Q: What does r²SCAN give for TiMn6Al5 [Immm]?
A: The density of states at the Fermi energy is 0.47 per eV per atom.

Q: What does r²SCAN give for YRhAgAu [Pmmm]?
A: The density of states at the Fermi energy is 0.11 per eV per atom.

Task: estimate the r²SCAN result for Sc3Pt4Al [P4/mmm].
Answer: density of states at the Fermi energy 0.45 per eV per atom

Q: What does r²SCAN give for Hf4NiPd [P4/mcc]?
A: The density of states at the Fermi energy is 0.65 per eV per atom.

Task: estimate the r2SCAN+rVV10 result for Cu2HgSnTe2S2 [Fmm2].
Answer: density of states at the Fermi energy 0.037 per eV per atom

Task: estimate the r²SCAN result for HfNb2Ge [Cmcm].
Answer: density of states at the Fermi energy 0.54 per eV per atom

Q: What does r²SCAN give for FeAl [Imma]?
A: The density of states at the Fermi energy is 0.41 per eV per atom.

Task: estimate the r²SCAN result for WC-type MoN [P-6m2].
Answer: density of states at the Fermi energy 0.53 per eV per atom

Q: What does r²SCAN give for Ba2YPdO6 [Fm-3m]?
A: The density of states at the Fermi energy is 0.54 per eV per atom.

Task: estimate the r²SCAN result for MnPtAuZn [P4mm].
Answer: density of states at the Fermi energy 0.27 per eV per atom

Task: estimate the r²SCAN result for Mg3Cu2Ga3 [Cmcm].
Answer: density of states at the Fermi energy 0.31 per eV per atom

Task: estimate the r²SCAN result for Sr2Rh3PdGe4 [P-4m2].
Answer: density of states at the Fermi energy 0.74 per eV per atom

Task: estimate the r²SCAN result for Ag5Ga2Sn2 [P-1].
Answer: density of states at the Fermi energy 0.28 per eV per atom

Task: estimate the r²SCAN result for Ti3Pd2Cu2As4 [Pm].
Answer: density of states at the Fermi energy 0.47 per eV per atom

Task: estimate the r2SCAN+rVV10 result for Hg3PaS2Cl6 [C2/m].
Answer: density of states at the Fermi energy 0.27 per eV per atom

Task: estimate the r²SCAN result for Ti3SiN2 [P63/mmc].
Answer: density of states at the Fermi energy 0.39 per eV per atom

Task: estimate the r²SCAN result for ScHfCoRu [F-43m].
Answer: density of states at the Fermi energy 0.29 per eV per atom

Q: What does r2SCAN+U give for Sr6Ni2RuO12 [C2/m]?
A: The density of states at the Fermi energy is 0.29 per eV per atom.

Task: estimate the r2SCAN+rVV10 result for La4As3 [I-43d].
Answer: density of states at the Fermi energy 1.05 per eV per atom

Task: estimate the r²SCAN result for Sc5InGa4 [P4/mmm].
Answer: density of states at the Fermi energy 0.39 per eV per atom

Q: What does r²SCAN give for RhPd2Cu [R3m]?
A: The density of states at the Fermi energy is 1.04 per eV per atom.

Task: estimate the r²SCAN result for La5Y4Mg [P4/mmm].
Answer: density of states at the Fermi energy 0.93 per eV per atom

Task: estimate the r²SCAN result for Ca5In3 [P-62m].
Answer: density of states at the Fermi energy 0.24 per eV per atom

Task: estimate the r²SCAN result for La4Rh2Pd [I-42d].
Answer: density of states at the Fermi energy 0.21 per eV per atom